Simulation summary

When Sr₃CuAg₂As₃ (strontium copper silver arsenide) in R32 is calculated with DFT-PBEsol, the ΔEf is -0.77 eV atom⁻¹.

When BaCaIrAgN in Imma is calculated with DFT-PBEsol, the ΔEf is -0.49 eV atom⁻¹.

When FrYbI₃ (francium ytterbium iodide) in Cmcm is calculated with r2SCAN+rVV10, the ΔEf is -1.76 eV atom⁻¹.

We ran r2SCAN+U on ordered Mg₀.₁₂₅Zn₀.₈₇₅NiO₂ in R-3m and found that its ΔEf is -1.50 eV atom⁻¹.

We ran DFT (r2SCAN) on Hf₅ZnIn₃ intermetallic in P6₃/mcm and found that its ΔEf is -0.24 eV atom⁻¹.

When CaNiF4 in C2/c is calculated with r2SCAN+U, the ΔEf is -3.22 eV atom⁻¹.

When TbMoFe₁₁ intermetallic in Imm2 is calculated with DFT (r2SCAN), the ΔEf is 0.05 eV atom⁻¹.

When La₆CoPd₂ intermetallic in P2₁/c is calculated with DFT (r2SCAN), the ΔEf is -0.37 eV atom⁻¹.